DFT results

When monoclinic ZnSc2F8 (C2/m) is calculated with DFT-r2SCAN, the me* is 5.70 m0.
We ran r²SCAN + SOC on Rb3VF6 (C2/m) and found that its orbital moment μL of V for b-axis magnetisation is -0.038 μ_B and its V orbital magnetic moment (spin quantization axis along [302]) is -0.039 μ_B.
We ran DFT-r2SCAN on hexagonal PrPdSn (10-10) (P-62m) (top layer Pr, then Pd) and found that its work function Φ is 2.89 eV.
We ran DFT-r2SCAN on tetragonal CdSnS2 (P4/mmm) (same cell size and shape as CdPbS2) (remark: without LO-TO splitting) and found that its maximum zone-center phonon frequency (no LO-TO splitting) is 164 1/cm.
When tetragonal La5InGa4 (P4/mmm) is calculated with DFT-r2SCAN, the resistivity–mean free path product along the worst axis is 41.6 ×10⁻¹⁶ Ω m².
We ran DFT-r2SCAN on hexagonal AuInO2 (P63/mmc) and found that its in-plane electron effective mass m*ab is 0.42 m0 and its electron mass parallel to the c-axis is 0.40 m0.
We ran r²SCAN+rVV10 on a-La0.54Hf0.46O1.73 (remark: a learned potential made the glass; this method failed its lab check; its conductivities tend to be low) and found that its kAF (T = 100 K) is 0.406 W m⁻¹ K⁻¹, its kAF (T = 150 K) is 0.537 W m⁻¹ K⁻¹, its kAF (T = 200 K) is 0.629 W m⁻¹ K⁻¹, its kAF (T = 250 K) is 0.692 W m⁻¹ K⁻¹, its kAF (T = 400 K) is 0.786 W m⁻¹ K⁻¹ and its kAF (T = 500 K) is 0.813 W m⁻¹ K⁻¹.
When Ba3PbPo3Te (Pm-3m) is calculated with r²SCAN+rVV10, the net magnetization is 0.00 μB per atom.
We ran DFT-r2SCAN on monoclinic Ca2Pt2GaGe3 (Cm) and found that its electron occupation of the 4s subshell per germanium atom is 1.6, its centre of gravity of the occupied Ge 4s states with respect to the Fermi energy is -8.74 eV, its electron occupation of the 4p subshell per germanium atom is 3.0 and its centre of gravity of the occupied Ge 4p states with respect to the Fermi energy is -3.51 eV.
When the (001) surface of Cr7Al45 (C2/m) (ending in 3 Al over Cr and, on the other side, ending in Al over 2 Al and 2 Al) is calculated with DFT-r2SCAN, the γ_avg is 1.36 J/m2 and the average isotropic surface stress (positive = tensile) is 1.6 N/m.
When Sc2ZrP3 (Pnma) is calculated with DFT-r2SCAN, the wavelength of the dip in R(λ) is 700 nm and the dip reflectivity R_dip is 33 %.
When orthorhombic HfSi (hafnium monosilicide) (Cmcm) is calculated with DFT-r2SCAN, the heat of formation is -0.85 eV/atom. Experimentally, HfSi (Pnma) has a formation enthalpy of -34 kcal/mol (298 K, listed as formation energy).
We ran DFT-r2SCAN on trigonal Nb2V4O9 (11-20) (P3c1) and found that its surface energy σ is 1.59 J/m2.
When orthorhombic Fr2KInAs2 (Ibam) is calculated with r²SCAN+rVV10, the closest In–As contact distance is 2.74 Å, the closest K–As contact distance is 3.28 Å and the closest Fr–As contact distance is 3.67 Å.
We ran r²SCAN0 on Tl6SeI4 (P4/mnc) and found that its calculated minimum vertical gap between the valence and conduction bands is 2.98 eV. Experiment gives it a band gap of 1.86 eV.
We ran DFT-r2SCAN on cubic Ba2FeRuO6 (Fm-3m) and found that its atomic volume is 13.0 Å3/atom.
When Hf3ZrSn2C2 (P3m1) is calculated with DFT-r2SCAN, the Hf 5d contribution to N(EF) in states per eV per Hf atom is 0.50, the Zr 4d contribution to N(EF) in states per eV per Zr atom is 0.65, the Sn 5s contribution to N(EF) in states per eV per Sn atom is 0.023, the Sn 5p contribution to N(EF) in states per eV per Sn atom is 0.22 and the C 2p contribution to N(EF) in states per eV per C atom is 0.061.
When orthorhombic Li2VO2F (lithium vanadium oxyfluoride) (Cmcm) is calculated with r²SCAN+U, the heat of formation is -2.65 eV/atom.
We ran r²SCAN with HSE06 band edges on a platinum interstitial (Pt_i) in low quartz (silica) (remark: further charges may be stable) and found that its N_unpaired (q = +2) is 0.00, its N_unpaired (q = +1) is 1, its N_unpaired (q = 0) is 0.00 and its N_unpaired (q = -2) is 0.00.
We ran DFT-r2SCAN on orthorhombic In2SiO5 (Pnnm) (temp. 300 K) and found that its a-axis lattice thermal conductivity is 4.7 W m⁻¹ K⁻¹, its b-direction phonon thermal conductivity kph is 7.1 W m⁻¹ K⁻¹ and its LTC along the c-axis is 7.3 W m⁻¹ K⁻¹.
When tetragonal B2AsP (100) (P-4m2) (top layer BAs, then BP and, on the other side, top layer BP, then BAs) is calculated with DFT-r2SCAN, the γ_avg is 1.80 J/m2, the lowest empty surface level below the bottom of the conduction band is 0.85 eV and the average isotropic surface stress (positive = tensile) is 0.1 N/m.
We ran DFT-r2SCAN on monoclinic Ca3Cu2Si4O14 (C2/c) (remark: elastically unstable) and found that its 46 component of the elastic stiffness tensor in Voigt notation is -20.8 GPa.
We ran r²SCAN with HSE06 band edges on an aluminum-site vacancy (V_Al) in CuAu-ordered GaAlAs2 (growth conditions most conducive to defect formation) (remark: further charges may be stable) and found that its formation energy at the VBM for charge state +1 is 2.65 eV, its formation energy at the VBM for charge state -1 is 3.79 eV, its formation energy at the VBM for charge state -2 is 4.43 eV and its formation energy at the VBM for charge state -3 is 5.58 eV.
When the (010) surface of SrCaCu2 (Pmma) (slab: large) is calculated with RPBE, the H adsorption energy (RPBE) is -0.438 eV.